We ran r2SCAN with spin-orbit coupling, ΔSCF scaled to measurement on ScBaKGe₂O₇ (P-1, no. 2) and found that its photon energy of the A-band absorption of divalent lead is 5.01 eV.